According to rev-vdW-DF2, Nb2CN [Pmma, #51] has a volume of the conventional unit cell (Z = 2) of 88.42 Å³.